Computed values

[r²SCAN with HSE06 band edges] Cu2GaBS4 (I-4), Cu-site Cr, at (0, 0, 0) on Wyckoff site 2a, growth optimized to form this defect: formation energy with Fermi level in mid gap = 2.25 eV
[r²SCAN with HSE06 band edges] Au3SnP7 (P2_1/m), P-site Ge, 2e site at (0.26, 0.25, 0.71), most favorable growth conditions for the defect: formation energy with Fermi level in mid gap = 0.29 eV
[r²SCAN with HSE06 band edges] BiRuSe (P2_1/c), interstitial H, under the most favorable growth conditions for the defect: formation energy with Fermi level in mid gap = 1.20 eV
[r²SCAN with HSE06 band edges] strontium dialuminate (C2/c), O-site Cl, 4e site at (0, 0.47, 0.25), most favorable growth conditions for the defect (remark: further charges may be stable): formation energy with Fermi level in mid gap = 1.41 eV
[r²SCAN+rVV10 with HSE06 band edges] K5AuP2 (P6_3/mmc), missing P atom, under the most favorable growth conditions for the defect: formation energy with Fermi level in mid gap = 0.88 eV
[r²SCAN+rVV10 with HSE06 band edges] actinium chloride (P6_3/m), Ac-site Dy, under the most favorable growth conditions for the defect: formation energy with Fermi level in mid gap = 0.42 eV
[r²SCAN with HSE06 band edges] CaAl4S7 (Pmn2_1), Ca-site Li, under the most favorable growth conditions for the defect: formation energy with Fermi level in mid gap = -0.28 eV
[r²SCAN+rVV10 with HSE06 band edges] ordered Cd0.5Zn0.5Se (I-42d), antisite Se on the Zn sublattice, under the most favorable growth conditions for the defect: formation energy with Fermi level in mid gap = 1.63 eV
[r²SCAN+rVV10 with HSE06 band edges] ZrOTe (P4/nmm), O-site Cl, under the most favorable growth conditions for the defect (remark: further charges may be stable): formation energy with Fermi level in mid gap = 2.50 eV
[r²SCAN with HSE06 band edges] Sr2O(CN2) (R-3m), interstitial H, in the growth that favours it most: formation energy with Fermi level in mid gap = 1.39 eV
[r²SCAN with HSE06 band edges] α-calcium fluoride, Ca-site Na, under the most favorable growth conditions for the defect (remark: further charges may be stable): formation energy with Fermi level in mid gap = -1.53 eV
[r²SCAN with HSE06 band edges] NdBi2O4I (P4/mmm), interstitial H, under the most favorable growth conditions for the defect: formation energy with Fermi level in mid gap = 0.26 eV
[r²SCAN with HSE06 band edges] CuMg2GaS4 (I-42m), Al on Mg's site, in the growth that favours it most (remark: further charges may be stable): formation energy with Fermi level in mid gap = 0.09 eV
[r²SCAN with HSE06 band edges] PZT 20/80 (Cmm2), antisite Zr on the Ti sublattice, 4e site at (0, 0.3, 0.45), most favorable growth conditions for the defect (remark: further charges may be stable): formation energy with Fermi level in mid gap = 0.16 eV
[r²SCAN with HSE06 band edges] AgZnPS4 (Pna2_1), Zn-site Al, under the most favorable growth conditions for the defect (remark: further charges may be stable): formation energy with Fermi level in mid gap = 1.01 eV
[r²SCAN with HSE06 band edges] ordered Ga0.25Al0.75P (P-43m), Al-site Mg, under the most favorable growth conditions for the defect (remark: further charges may be stable): formation energy with Fermi level in mid gap = 0.71 eV
[r²SCAN with HSE06 band edges] perovskite YGaO3 (Pnma), interstitial H, under the most favorable growth conditions for the defect: formation energy with Fermi level in mid gap = 1.19 eV
[r²SCAN+rVV10 with HSE06 band edges] zinc tin antimonide (I-42d), Zn-site Eu, under the most favorable growth conditions for the defect: formation energy with Fermi level in mid gap = 1.95 eV
[r²SCAN+rVV10 with HSE06 band edges] molybdenum disulfide (P6_3/mmc), Mo-site Ni, under the most favorable growth conditions for the defect (remark: The perfect crystal gains by a distortion that a defect or a carrier set off in another calculation, so it is probably unstable at 0 K, and these numbers are for the undistorted form): formation energy with Fermi level in mid gap = 3.00 eV
[r²SCAN+rVV10 with HSE06 band edges] ordered CdTe0.2S0.8 (I-4m2), antisite S on the Te sublattice, under the most favorable growth conditions for the defect (remark: Its formation energy is below zero at every Fermi level, so either the crystal takes up this defect in bulk, or a competing phase that would limit it isn't listed): formation energy with Fermi level in mid gap = -0.18 eV
[r²SCAN with HSE06 band edges] Mg2Si2As3P (C2), Al on Mg's site, in the growth that favours it most: formation energy with Fermi level in mid gap = 0.42 eV
[r²SCAN with HSE06 band edges] MgSb2O4 (P4_2/mbc), Sb-site Sn, under the most favorable growth conditions for the defect (remark: further charges may be stable): formation energy with Fermi level in mid gap = 1.28 eV
[r²SCAN with HSE06 band edges] Ba2SrSeO6 (Fm-3m), O-site N, under the most favorable growth conditions for the defect: formation energy with Fermi level in mid gap = 4.46 eV
[r²SCAN+rVV10 with HSE06 band edges] ordered Sb2Se1.5S1.5 (Pmc2_1), S-site N, Wyckoff site 2b, x = 0.5, y = 0.45, z = 0.27, growth conditions minimizing the defect formation energy: formation energy with Fermi level in mid gap = 2.30 eV